compound & space group & case & theory & remark & result & expt. \\
\hline
Au5 Ge2 Te7 & C2, no. 5 & - & r2SCAN+rVV10 & - & average Bader charge of Au -0.27 e; average Bader charge of Ge 0.39 e; average Bader charge of Te 0.08 e & - \\
Ca1 Cu2 Zn10 & Fmmm, no. 69 & - & r²SCAN & metallic, and in good metals electrons carry most of the heat & Pugh's ratio B/G 2.39; speed of sound (longitudinal) 4.43 km/s; v$_{t}$ 2.30 km/s; v$_{m}$ 2.57 km/s; Debye temperature 311 K; κ$_{min}$ 0.83 W/(m K) & - \\
MgCl2 & I-42d & - & HSE06+BSE & - & exciton binding energy (lowest direct state) 1.337 eV; lowest bright exciton energy 5.527 eV; refractive index at λ = 589 nm from the Bethe–Salpeter equation 1.659 & MgCl2 (R-3m): refractive index = 1.59 (298 K) \\
Ga6P2As3Sb & P-4m2 & - & HSE06 & - & theoretical band gap 1.24 eV & - \\
Cr17Cu18Al18 & P4mm & no spin & r²SCAN & - & formation energy from the elements -0.07 eV/atom & - \\
Ba3BiSb2O9 & P-3m1 & - & r²SCAN & - & shear modulus 66.6 GPa; Young's modulus 171 GPa; Poisson's ratio 0.28; D$_{calc}$ 7.14 g/cm³; inverse volume compressibility 130 GPa; universal elastic anisotropy index 0.26 & - \\
Heusler MnCo$_{2}$Ge & - & under biaxial strain of -3% in the (001) plane & PET-OMat-S (machine-learned potential) & - & volume per atom 11.5 A^3/atom & - \\
Br1 Cl1 P2 Sr4 & P2/m, no. 10 & - & r2SCAN + spin-orbit coupling & - & band gap E$_{g}$ including spin-orbit coupling (r2SCAN) 1.73 eV & - \\
Er1 I1 O1 & P4/nmm, no. 129 & - & r2SCAN+rVV10 & - & maximum directional lattice thermal conductivity at 300 K from the Boltzmann transport equation with r2SCAN 9.09 W/(m K) & - \\
Ba3PtAu & C2/m & - & r²SCAN & - & absorptive part of the interband relative permittivity at 0.5 eV 38; absorptive part of the interband relative permittivity at 0.75 eV 41; absorptive part of the interband relative permittivity at 1 eV 26; absorptive part of the interband relative permittivity at 1.25 eV 17; absorptive part of the interband relative permittivity at 1.5 eV 11; absorptive part of the interband relative permittivity at 2 eV 6.5 & - \\
Al2 Au2 S3 Se1 & C2, no. 5 & at the lattice parameters of Ag$_{2}$Al$_{2}$SeS$_{3}$ & HISS & - & softest optical mode frequency at q = 0 (negative if unstable) -28.47 1/cm & - \\
Pd4 Ti3 Zn2 & C2/m, no. 12 & - & r²SCAN & - & V$_{zz}$(Zn) -3.73 ×10²¹ V/m²; (V$_{xx}$ − V$_{yy}$)/V$_{zz}$ at the Zn site 0.13; absolute value of the nuclear quadrupole coupling constant of zinc 11.0 MHz; highest nuclear quadrupole resonance frequency of zinc 3.29 MHz & - \\
Ge4 Ni4 Sr3 & I$\bar{4}$3m, no. 217 & - & r²SCAN & - & slope of ln(magnetic moment) vs. ln(volume) 0.69; inverse volume compressibility 83.1 GPa & - \\
Ge1 N4 Si1 Zn2 & P2$_{1}$, no. 4 & point defect $\mathrm{C_{N}}$, on the 2a site, fractional coordinates 0.44, 0.87, 0.39 & r2SCAN with HSE06 band edges & - & full width at half maximum of the emission band at 300 K for electron capture at charge 0 0.48 eV & - \\
Bi1 In3 Te6 & P2$_{1}$/m, no. 11 & point defect $\mathrm{F_{Te}}$, Wyck. 2e, frac. coords 0.21 0.25 0.57, defect's lowest-energy growth limit & r2SCAN+rVV10 with HSE06 band edges & further charges may be stable & E$_{form}$ (E$_{F}$ at midgap) 0.88 eV & - \\
ThSe(100) [Fm$\bar{3}$m]/ScF$_{3}$(100) [Pm$\bar{3}$m] & - & - & r2SCAN+rVV10 with HSE06 band edges & this method failed a lab check: a barrier's change between two metals on one substrate & E$_{c}$ − E$_{F}$ at the interface 1.20 eV; E$_{F}$ − E$_{v}$ at the interface 7.60 eV & - \\